Computed values

Q: What does r2SCAN+rVV10 give for orthorhombic Ca2MgN2 [Cmc2_1]?
A: The lowest optical phonon frequency ω_opt(Γ) is 130 cm⁻¹, the maximum zone-center phonon frequency with LO-TO splitting is 615 cm⁻¹ and the mean polar phonon frequency is 244 cm⁻¹.

Q: What does r2SCAN+D4 give for orthorhombic Lu2Se2ClF [Cmcm]?
A: The lowest optical phonon frequency ω_opt(Γ) is -1 cm⁻¹ and the maximum zone-center phonon frequency with LO-TO splitting is 508 cm⁻¹.

Task: estimate the r2SCAN+rVV10 result for orthorhombic K3Cu3P2 [Cmcm].
Answer: lowest optical phonon frequency ω_opt(Γ) 36 cm⁻¹ and maximum zone-center phonon frequency with LO-TO splitting 386 cm⁻¹

Task: estimate the r2SCAN+rVV10 result for TlYTe2 [R-3m].
Answer: lowest optical phonon frequency ω_opt(Γ) 46 cm⁻¹ and ω_max(Γ) without LO-TO splitting 178 cm⁻¹

Task: estimate the r2SCAN+rVV10 result for rhombohedral Hg5O [R-3m].
Answer: lowest optical phonon frequency ω_opt(Γ) 2 cm⁻¹ and ω_max(Γ) without LO-TO splitting 247 cm⁻¹

Task: estimate the r2SCAN+D4 result for α-HfNBr.
Answer: lowest optical phonon frequency ω_opt(Γ) 56 cm⁻¹, maximum zone-center phonon frequency with LO-TO splitting 698 cm⁻¹ and smallest eigenvalue of the total (electronic + ionic) static dielectric tensor 4.60

Task: estimate the r2SCAN+rVV10 result for orthorhombic Rb2AuICl6 [Cmmm].
Answer: lowest optical phonon frequency ω_opt(Γ) 10 cm⁻¹ and maximum zone-center phonon frequency with LO-TO splitting 369 cm⁻¹

Q: What does r2SCAN+rVV10 give for tetragonal LiBF4 [I-4]?
A: The lowest optical phonon frequency ω_opt(Γ) is 72 cm⁻¹ and the maximum zone-center phonon frequency with LO-TO splitting is 1156 cm⁻¹.

Task: estimate the r2SCAN+rVV10 result for AgBrCl [C2/m].
Answer: lowest optical phonon frequency ω_opt(Γ) 34 cm⁻¹ and maximum zone-center phonon frequency with LO-TO splitting 249 cm⁻¹

Q: What does r2SCAN+rVV10 give for cubic AgScS2 [Fd-3m]?
A: The lowest optical phonon frequency ω_opt(Γ) is 16 cm⁻¹ and the maximum zone-center phonon frequency with LO-TO splitting is 354 cm⁻¹.

Q: What does r2SCAN+rVV10 give for trigonal Rb2GeF6?
A: The lowest optical phonon frequency ω_opt(Γ) is 79 cm⁻¹ and the maximum zone-center phonon frequency with LO-TO splitting is 640 cm⁻¹.

Task: estimate the r2SCAN+rVV10 result for Na3LuF6 [R3].
Answer: lowest optical phonon frequency ω_opt(Γ) 134 cm⁻¹ and maximum zone-center phonon frequency with LO-TO splitting 484 cm⁻¹

Task: estimate the r2SCAN+rVV10 result for tetragonal Cu4HfS4 [I-42m].
Answer: lowest optical phonon frequency ω_opt(Γ) 63 cm⁻¹, maximum zone-center phonon frequency with LO-TO splitting 426 cm⁻¹ and 1/ε∞ − 1/ε_0 0.0187

Q: What does r2SCAN+rVV10 give for hexagonal NaSrP [P-62m]?
A: The lowest optical phonon frequency ω_opt(Γ) is 93 cm⁻¹, the maximum zone-center phonon frequency with LO-TO splitting is 290 cm⁻¹ and the mean polar phonon frequency is 168 cm⁻¹.

Q: What does r2SCAN+rVV10 give for rhombohedral CsScSe2 [R-3m]?
A: The lowest optical phonon frequency ω_opt(Γ) is 63 cm⁻¹ and the maximum zone-center phonon frequency with LO-TO splitting is 292 cm⁻¹.

Task: estimate the r2SCAN+rVV10 result for rhombohedral MgHfF6 [R-3].
Answer: lowest optical phonon frequency ω_opt(Γ) 113 cm⁻¹ and maximum zone-center phonon frequency with LO-TO splitting 647 cm⁻¹

Task: estimate the r2SCAN+rVV10 result for trigonal InSiTe3 [P-31m].
Answer: lowest optical phonon frequency ω_opt(Γ) 38 cm⁻¹ and maximum zone-center phonon frequency with LO-TO splitting 488 cm⁻¹

Q: What does r2SCAN+rVV10 give for monoclinic Cs2GeO3 [C2/m]?
A: The lowest optical phonon frequency ω_opt(Γ) is 33 cm⁻¹ and the maximum zone-center phonon frequency with LO-TO splitting is 833 cm⁻¹.

Task: estimate the r2SCAN+D4 result for monoclinic YTeCl [P2_1/m].
Answer: lowest optical phonon frequency ω_opt(Γ) 39 cm⁻¹ and maximum zone-center phonon frequency with LO-TO splitting 252 cm⁻¹

Q: What does r2SCAN+rVV10 give for trigonal LiScCdP2 [P3m1]?
A: The lowest optical phonon frequency ω_opt(Γ) is 110 cm⁻¹ and the maximum zone-center phonon frequency with LO-TO splitting is 429 cm⁻¹.

Q: What does r2SCAN+rVV10 give for rhombohedral CsTaF6 [R-3]?
A: The lowest optical phonon frequency ω_opt(Γ) is 74 cm⁻¹ and the maximum zone-center phonon frequency with LO-TO splitting is 686 cm⁻¹.

Task: estimate the r2SCAN+D4 result for monoclinic LiPH2S2 [C2/m].
Answer: lowest optical phonon frequency ω_opt(Γ) 70 cm⁻¹ and maximum zone-center phonon frequency with LO-TO splitting 2404 cm⁻¹

Q: What does r2SCAN+rVV10 give for monoclinic Cs3Lu3Hf2S10 [Cm]?
A: The lowest optical phonon frequency ω_opt(Γ) is 38 cm⁻¹ and the maximum zone-center phonon frequency with LO-TO splitting is 326 cm⁻¹.

Task: estimate the r2SCAN+rVV10 result for SrCa2Sb2 [P-3m1].
Answer: lowest optical phonon frequency ω_opt(Γ) 76 cm⁻¹, maximum zone-center phonon frequency with LO-TO splitting 215 cm⁻¹ and mean polar phonon frequency 119 cm⁻¹